First-principles data

monoclinic Bi3SbSeTe5 [No. 6] by PBE+D3(BJ) → unit cell volume 322.4 Å³, number of atoms in the cell 10
rhombohedral ScAl3O6 (scandium aluminum oxide) [No. 146] by PBE → unit cell volume (hexagonal axes, Z = 3) 284.5 Å³
hcp Cu by GFN1-xTB (tight binding) → cell volume (2 atoms) 28.00 Å³
rhombohedral Sb by PBE+D3(BJ) → unit cell volume (hexagonal axes) 178.7 Å³, number of atoms in the cell 6
triclinic La8O4Se7S [No. 1] by PBEsol → unit cell volume 471.0 Å³, number of atoms in the cell 20, volume per atom 23.55 Å³
monoclinic Mg2GeO4 [No. 12] by r²SCAN → cell volume V (14 atoms) 137.9 Å³
tetragonal FeCoSn4 intermetallic [No. 97] by PET-OMat-S (machine-learned potential) → unit cell volume (Z = 2) 227.6 Å³
orthorhombic Co5NiIn6 intermetallic [No. 65] by r²SCAN → cell volume V (Z = 2) 364.5 Å³
orthorhombic SnGeSc4Te8 [No. 21] by PET-MAD-S 1.6 (machine-learned potential) → unit cell volume 850.8 Å³, number of formula units Z 2
monoclinic Ta2MoO8 (tantalum molybdenum oxide) [No. 8] by r²SCAN → unit cell volume 304.5 Å³, number of atoms in the cell 22
Gd2O3 [P-4m2] by PBEsol → unit cell volume (Z = 1) 79.61 Å³
Co4Pt [Immm] by PET-OMat-S (machine-learned potential) → cell volume V (10 atoms) 119.6 Å³
trigonal Al2PSb [No. 156] by PBEsol → unit-cell volume 98.02 Å³, number of formula units Z 1
AgZnGe [F-43m] by vdW-DF3-opt1 → volume of the unit cell 224.8 Å³, number of atoms in the cell 12
α-Fe by EAM (force field) → unit cell volume (2 atoms) 23.55 Å³
CuAu-ordered Ga2AsP [P-4m2] by PBE → volume of the unit cell 88.92 Å³, number of formula units Z 1